First-principles data

BaFeCO2 (P4/mmm)
functional: vdW-DF-C09
remark: another spin order may be lower
magnetic moment: 1.64 μB per formula unit

Eu2BO3I (P21/c)
functional: PBE+U
remark: another spin order may be lower
magnetic moment: 14.0 μB per formula unit